formula, symmetry, system, theory, result
PbAsF5, #1, -, r²SCAN, me* (7° from [1−10]) 0.85 m₀; me* (14° from [110]) 1.9 m₀; electron effective mass along a direction 14° from the reciprocal axis c* 5.2 m₀
ScAgCuIn, #216, -, AM05, N(E) within ~0.2 eV of EF 0.383 states/eV per atom; mean Fermi velocity ⟨vF⟩ 5.953 10⁵ m/s
YbOCl, R-3m, at 600 K, r2SCAN+rVV10, lattice contribution to the thermal conductivity parallel to a 8.6 W/(m K); lattice thermal conductivity κl in the b direction 8.6 W/(m K); lattice thermal conductivity along the c axis 0.79 W/(m K)
TlCd2InF8, #10, -, HSE06, theoretical band-gap energy 3.30 eV